[r2SCAN] Cr3KSe3 (space group P63/m), at 600 K: intragrain lattice thermal conductivity along a for a grain size of 100 nm = 0.25 W/m-K, κL ∥ b (within one 100 nm grain) = 0.25 W/m-K, lattice contribution to the thermal conductivity along c within one grain of size 100 nm = 2.2 W/m-K
[r2SCAN] GaNa3S3 (space group P21/c), at 300 K: intragrain lattice thermal conductivity along a for a grain size of 100 nm = 0.67 W/m-K, κL ∥ b (within one 100 nm grain) = 0.70 W/m-K, lattice contribution to the thermal conductivity along c within one grain of size 100 nm = 0.68 W/m-K
[r2SCAN] Os4CeB4 (space group P42/n), at 300 K: intragrain lattice thermal conductivity along a for a grain size of 100 nm = 6.1 W/m-K, κL ∥ b (within one 100 nm grain) = 6.1 W/m-K, lattice contribution to the thermal conductivity along c within one grain of size 100 nm = 14 W/m-K
[r2SCAN] ErAsTe (space group Pnma), at 600 K: intragrain lattice thermal conductivity along a for a grain size of 100 nm = 1.6 W/m-K, κL ∥ b (within one 100 nm grain) = 2.3 W/m-K, lattice contribution to the thermal conductivity along c within one grain of size 100 nm = 1.2 W/m-K
[r2SCAN] SnSr2N2 (space group Cmce), at 300 K (remark: metallic, and in good metals electrons carry most of the heat; the lattice part leaves out scattering by electrons, so may be too high): intragrain lattice thermal conductivity along a for a grain size of 100 nm = 3.0 W/m-K, κL ∥ b (within one 100 nm grain) = 2.3 W/m-K, lattice contribution to the thermal conductivity along c within one grain of size 100 nm = 2.1 W/m-K
[r2SCAN] PtCu4O5 (space group P2/m), at 300 K: intragrain lattice thermal conductivity along a for a grain size of 100 nm = 17 W/m-K, κL ∥ b (within one 100 nm grain) = 15 W/m-K, lattice contribution to the thermal conductivity along c within one grain of size 100 nm = 16 W/m-K
[r2SCAN+rVV10] KPrTe4 (space group P4/nbm), at 300 K: intragrain lattice thermal conductivity along a for a grain size of 100 nm = 1.3 W/m-K, κL ∥ b (within one 100 nm grain) = 1.3 W/m-K, lattice contribution to the thermal conductivity along c within one grain of size 100 nm = 0.46 W/m-K
[r2SCAN] Li2MgGeO4 (space group Pmn21), at 600 K: intragrain lattice thermal conductivity along a for a grain size of 100 nm = 8.8 W/m-K, κL ∥ b (within one 100 nm grain) = 3.9 W/m-K, lattice contribution to the thermal conductivity along c within one grain of size 100 nm = 6.9 W/m-K
[r2SCAN+rVV10] BaIn2Te2Se2 (space group Cccm), at 600 K: intragrain lattice thermal conductivity along a for a grain size of 100 nm = 0.84 W/m-K, κL ∥ b (within one 100 nm grain) = 0.52 W/m-K, lattice contribution to the thermal conductivity along c within one grain of size 100 nm = 0.44 W/m-K
[r2SCAN+U] erbium orthochromite (ErCrO3) (space group Pnma), at 600 K: intragrain lattice thermal conductivity along a for a grain size of 100 nm = 3.3 W/m-K, κL ∥ b (within one 100 nm grain) = 3.0 W/m-K, lattice contribution to the thermal conductivity along c within one grain of size 100 nm = 3.0 W/m-K
[r2SCAN] RuAgTeO6 (space group P-31c), at 300 K: intragrain lattice thermal conductivity along a for a grain size of 100 nm = 5.9 W/m-K, κL ∥ b (within one 100 nm grain) = 5.9 W/m-K, lattice contribution to the thermal conductivity along c within one grain of size 100 nm = 1.4 W/m-K
[r2SCAN] Ga2Zn2O5 (space group R3m), at 300 K: intragrain lattice thermal conductivity along a for a grain size of 100 nm = 8.3 W/m-K, κL ∥ b (within one 100 nm grain) = 8.3 W/m-K, lattice contribution to the thermal conductivity along c within one grain of size 100 nm = 4.2 W/m-K
[r2SCAN] CaAlO(BO3) (space group Ccc2), at 300 K: intragrain lattice thermal conductivity along a for a grain size of 100 nm = 2.6 W/m-K, κL ∥ b (within one 100 nm grain) = 1.9 W/m-K, lattice contribution to the thermal conductivity along c within one grain of size 100 nm = 3.9 W/m-K
[r2SCAN+U] MnZnO2 (space group I-42d), at 300 K: intragrain lattice thermal conductivity along a for a grain size of 100 nm = 14 W/m-K, κL ∥ b (within one 100 nm grain) = 14 W/m-K, lattice contribution to the thermal conductivity along c within one grain of size 100 nm = 13 W/m-K
[r2SCAN] GaAg2BSe4 (space group I-4), at 300 K: intragrain lattice thermal conductivity along a for a grain size of 100 nm = 0.68 W/m-K, κL ∥ b (within one 100 nm grain) = 0.68 W/m-K, lattice contribution to the thermal conductivity along c within one grain of size 100 nm = 0.50 W/m-K
[r2SCAN+rVV10] ZrSeS2 (space group P21/m), at 600 K: intragrain lattice thermal conductivity along a for a grain size of 100 nm = 3.0 W/m-K, κL ∥ b (within one 100 nm grain) = 7.1 W/m-K, lattice contribution to the thermal conductivity along c within one grain of size 100 nm = 0.51 W/m-K